First-principles data

compound & space group & case & functional & result & experiment \\
\hline
lanthanum scandium sulfide LaScS3 & Pnma, orthorhombic & calculated at 300 K & r2SCAN & κph 2.0 W/m-K; phonon thermal conductivity of the isotopically pure crystal 2.0 W/m-K; lattice contribution to the thermal conductivity with 100 nm grains 1.6 W/m-K; phononic thermal diffusivity 1.2 mm²/s; volumetric specific heat at constant volume 1.75 MJ/(m³ K); heat-capacity-weighted phonon–phonon linewidth in per cent of frequency 2.2 & - \\
Sc-Ni-Al compound Sc12Ni5Al & Immm, orthorhombic & - & r2SCAN & formation energy -0.35 eV/atom & - \\
Li2SnF6 & P42/mnm & - & r2SCAN & isochoric specific heat capacity (298 K) 0.746 kJ/(kg K) & - \\
gallium nitride (11-20) (P63mc)/AlGaN2(100) (Pmc21) [wurtzite (11-20)] heterojunction, coincidence cell 3 & - & - & r2SCAN+rVV10 with HSE06 band edges & barrier height for holes going from the film to the substrate 0.445 eV; barrier height for electrons going from the substrate to the film -0.744 eV & - \\
BI3 & P63/m, hexagonal & pressure: 8 GPa & LDA & electron effective mass 0.52 m_e & - \\
LaCuAgIn & F-43m & - & r2SCAN & shear modulus 18.2 GPa; Young's modulus E 50.5 GPa; Poisson's ratio ν 0.39; ρ_calc 8.09 g cm⁻³; K 75.3 GPa; elastic anisotropy index Aᵁ 0.59 & - \\
GaAlSeS & P3m1 & - & r2SCAN and r2SCAN+rVV10 & maximum polar LO phonon wavenumber 445 cm^-1 & - \\
melilite-type CoK2O7V2 & - & calculated at 300 K & r2SCAN+U & median group speed of heat-carrying modes in the direction of best heat conduction 1.7 km/s & - \\
K2MgO10P2W & P41212, tetragonal & - & r2SCAN & hole effective mass mh* in the (001) plane 26 m_e; hole eff. mass (c direction) 27 m_e & - \\
indium telluride In2Te3 & I41md, tetragonal & - & B3PW91 & calculated minimum direct band gap 2.357 eV & In2Te3 (F-43m): smallest direct gap 1.14 eV (298 K) \\
barium palladium boride Ba3Pd7B2 & R-3m, rhombohedral & - & PBEsol+DMFT at 600 K with a fixed double counting, paramagnetic & calculated paramagnetic-phase band gap from dynamical mean-field theory 0.0 eV; DMFT mass enhancement 1.01; electronic specific heat coefficient γ per formula unit from dynamical mean-field theory 9.3 mJ/(mol K²); maximum root-mean-square z component of the instantaneous local moment in DMFT 0.67 Bohr magnetons; largest screened local moment along one axis from paramagnetic DMFT 0.02 Bohr magnetons & - \\
Ag2GeHgS4 & Pc, monoclinic & - & r2SCAN & n(Ag 4d) per atom summed over filled states 9.8; mean energy of the filled silver 4d states measured from the valence band edge -2.93 eV; n(Hg 5d) per atom summed over filled states 10; mean energy of the filled mercury 5d states measured from the valence band edge -6.64 eV; n(Ge 4s) per atom summed over filled states 1.2; mean energy of the filled germanium 4s states measured from the valence band edge -10.54 eV & - \\